Zn13K (Fm-3c) | DFT (PBEsol) | volume of the unit cell 1776 Å³ | number of atoms in the cell 112 | volume per atom 15.86 Å³
InGaN2 (P-4m2) | DFT (PBE) | volume of the unit cell 55.85 Å³ | number of formula units Z 1
TiGe3 (Cmcm) | HSE06 hybrid DFT | volume of the unit cell (16 atoms) 265.3 Å³
tetragonal bismuthyl bromide (P4/nmm) | revPBE (remark: it relaxed far from the starting structure) | volume of the unit cell (Z = 2) 176.6 Å³
antimony arsenide (SbAs) (R3m) | AM05 | volume of the unit cell (hexagonal axes) 156.2 Å³ | number of atoms in the cell 6
La2NaPS2 (P-3m1) | r2SCAN meta-GGA | volume of the unit cell (Z = 1) 158.4 Å³ | volume per atom 26.40 Å³
CdHgPbF6 (P-31c) | r2SCAN meta-GGA | volume of the unit cell (18 atoms) 308.5 Å³ | volume per atom 17.14 Å³
bismuth selenide chloride (BiSeCl) (Pmmn) | DFT-LDA | volume of the unit cell 167.9 Å³ | number of formula units Z 2 | volume per atom 27.98 Å³
Bi3InNi2 (P42/mcm) | r2SCAN+rVV10 | volume of the unit cell (Z = 2) 271.5 Å³
Ga3AsSb2 (Imm2) | DFT (PBE) | volume of the unit cell 334.4 Å³ | number of formula units Z 2
InZnRbP2 (C2/m) | r2SCAN meta-GGA | volume of the unit cell 504.6 Å³ | number of formula units Z 4
AlWO4 (C2/m) | PET-MAD-S 1.6+D3(BJ) (machine-learned potential) | volume of the unit cell (24 atoms) 236.2 Å³